First-principles data

According to r2SCAN, the Ti-Ru-Ir compound TiRuIr₆ [P4/mmm, No. 123] has an ωp of 5.68 eV, an rms Fermi velocity ⟨v_F²⟩^(1/2) of 4.81 ×10⁵ m/s, a ρλ of 7.77 ×10⁻¹⁶ Ω m², a minimum unscreened plasma frequency of 5.62 eV, an ωp,max of 5.71 eV and a ρ0λ along the best axis of 7.76 ×10⁻¹⁶ Ω m².
At the optB86b-vdW level, tin telluride (Sn₂Te₃) [R3̄m, No. 166] shows an enthalpy of formation of -0.21 eV atom⁻¹.
At the r²SCANh level, alpha-ZrCr₂ shows an enthalpy of formation of 0.14 eV atom⁻¹.
At the DD-RSH-CAM level, the F interstitial in ZnInGaO₄ (indium gallium zinc oxide) [R3m, No. 160] (remark: further charges may be stable) shows a trap level Et − Ev (0/+1) of 1.76 eV, a trap depth Ec − Et (0/+1) of 2.71 eV, a trap level Et − Ev (-1/0) of 2.32 eV and a trap depth Ec − Et (-1/0) of 2.15 eV.
At the r²SCAN+rVV10 with HSE06 band edges level, Pmc2₁ InGaN₂(010) [wurtzite (10-10)] with a Pm3̄m Cu₃Au(100) overlayer (remark: this method failed a lab check: a barrier's change between two metals on one substrate) shows a ΦBn of 0.27 eV and a ΦBp of 1.32 eV.
According to r²SCAN with HSE06 band edges, a Si monovacancy in Sr₂SiS₄ [P2₁/m, No. 11] (in the growth regime where the defect forms most readily) (remark: further charges may be stable; By its imaginary polar vibration the perfect crystal would distort at 0 K, and these numbers are for the undistorted form) has a formation energy with the Fermi level at midgap of 0.89 eV.
At the r²SCAN+rVV10 level, the P2₁/c Co₂Al₉(101)/P6₃/mmc MoSe₂(0001) interface (remark: this method failed a lab check: work of separation) shows a work of separation (WoS) of 0.73 J m⁻².
At the r²SCAN with HSE06 band edges level, Mg on the Y site in yttrium gallium garnet (Y₃Ga₅O₁₂) (remark: further charges may be stable) shows a 0–0 transition energy for electron capture starting from charge state 0 of 3.89 eV, a Franck-Condon shift dFC for capture of an electron by a center of charge 0 of 1.24 eV, an average phonon energy for electron capture in charge state 0 of 50 meV, a lower limit of the Huang-Rhys parameter for electron capture at q = 0 of 24.7, a classical ΔEb for nonradiative electron capture at charge 0 of 1.42 eV and a PL band maximum ħω_max for radiative capture of a CBM electron in charge state 0 of 2.65 eV.
According to PBEsol, the neutral Cu interstitial in lithium calcium thorium telluride (Li₂CaThTe₄) [P2/m, No. 10] (32-atom supercell, referenced to the pure elements) has a defect formation energy of 0.67 eV.
According to r2SCAN, ordered Ba₀.₅Ca₀.₅Pd [R3̄m, No. 166] has an ωp of 2.21 eV, an rms Fermi velocity ⟨v_F²⟩^(1/2) of 4.91 ×10⁵ m/s, a ρλ of 52.0 ×10⁻¹⁶ Ω m², a minimum unscreened plasma frequency of 2.10 eV, an ωp,max of 2.42 eV and a ρ0λ along the best axis of 42.1 ×10⁻¹⁶ Ω m².
According to r2SCAN, the Ag-Au compound Ag₂Au₃ [P4/m, No. 83] has a theoretical band-gap energy of 0.00 eV.
According to rev-vdW-DF2, Li₃AsSe₃S [Cm, No. 8] has a theoretical band-gap energy of 1.21 eV.